DFT results

Q: What does MACE-MPA-0 (machine-learned potential) give for Ta₃W₂Mo₂ (P1̄)?
A: The conventional cell volume (7 atoms) is 117.8 Å³.

Task: estimate the PET-MAD-S 1.6 (machine-learned potential) result for LaScAu₂Ga₂ (C2/m).
Answer: conventional cell volume 253.5 Å³, number of atoms in the cell 12 and volume per atom 21.13 Å³

Q: What does r2SCAN meta-GGA give for κ-Zr₉Mo₄Co?
A: The conventional cell volume (Z = 2) is 562.5 Å³.

Task: estimate the MACE-MPA-0 (machine-learned potential) result for rock-salt hafnium nitride (Fm3̄m).
Answer: conventional cell volume 93.18 Å³ and number of formula units Z 4

Q: What does B3LYP give for Lu₅Sn₃ (P6₃/mcm)?
A: The conventional cell volume (16 atoms) is 435.8 Å³.

Task: estimate the PBE+D3(BJ) result for Al₄TeSe₂S (P3m1).
Answer: conventional cell volume 201.0 Å³ and number of atoms in the cell 8

Task: estimate the r2SCAN meta-GGA result for K2Pb2Nb4O13 (Amm2).
Answer: conventional cell volume 608.2 Å³ and number of atoms in the cell 42

Task: estimate the r2SCAN meta-GGA result for TiIrCoSi (F-43m) (remark: not the ground state).
Answer: conventional cell volume 208.9 Å³, number of atoms in the cell 16 and volume per atom 13.06 Å³

Task: estimate the EAM (force field) result for Al₂Ti (Immm) (remark: doubtful: it relaxed to a cell whose proportions differ from the given one's by over 8%).
Answer: conventional cell volume (6 atoms) 103.8 Å³ and volume per atom 17.30 Å³

Task: estimate the SG4 result for HfScTa₂Ga₂ (Imma).
Answer: conventional cell volume 446.1 Å³, number of formula units Z 4 and volume per atom 18.59 Å³

Q: What does HSE06 hybrid DFT give for YSc₅WO₁₂ (P1)?
A: The conventional cell volume (19 atoms) is 221.7 Å³ and the volume per atom is 11.67 Å³.

Task: estimate the GGA-PBE result for Ni6In2BiSb (Pmm2).
Answer: conventional cell volume (Z = 1) 162.8 Å³

Task: estimate the DFT-LDA result for Sr₂RuSnO₆ (I4/m) (remark: not the ground state).
Answer: conventional cell volume 244.8 Å³, number of formula units Z 2 and volume per atom 12.24 Å³

Task: estimate the r2SCAN meta-GGA result for CsCl-type CaHg.
Answer: conventional cell volume 52.80 Å³ and number of atoms in the cell 2

Task: estimate the r2SCAN meta-GGA result for KNaSnTe5 (I4/mcm).
Answer: conventional cell volume 1105 Å³, number of atoms in the cell 32 and volume per atom 34.52 Å³

Task: estimate the r²SCAN+rVV10 result for SnBiAs₂ (R3̄m).
Answer: conventional cell volume (hexagonal axes, Z = 3) 299.3 Å³

Task: estimate the GGA-PBE result for gamma-TiAl (P4/mmm).
Answer: conventional cell volume 32.47 Å³ and number of formula units Z 1

Q: What does PET-OMat-S+D3(BJ) (machine-learned potential) give for ZrBrClI₂ (C2)?
A: The conventional cell volume is 703.4 Å³ and the number of atoms in the cell is 20.

Task: estimate the r2SCAN meta-GGA result for Ag₃ScGeO₅ (Cc).
Answer: conventional cell volume 1045 Å³, number of formula units Z 8 and volume per atom 13.06 Å³

Task: estimate the PET-OMat-S (machine-learned potential) result for PbHfO3 (I4/m).
Answer: conventional cell volume (40 atoms) 709.7 Å³ and volume per atom 17.74 Å³

Task: estimate the GGA-PBEsol result for KTiS₂ (R3̄m) (remark: doubtful).
Answer: conventional cell volume (hexagonal axes) 239.1 Å³ and number of atoms in the cell 12

Task: estimate the CHGNet 0.3.0 (machine-learned potential) result for ZrRh (Pm3̄m).
Answer: conventional cell volume 36.28 Å³ and number of atoms in the cell 2

Task: estimate the r²SCAN+rVV10 result for PtSn3O5 (P2/m).
Answer: conventional cell volume (Z = 8) 938.9 Å³

Task: estimate the r²SCAN+D3(BJ) result for TiSe2 (R-3m).
Answer: conventional cell volume (hexagonal axes, Z = 3) 215.1 Å³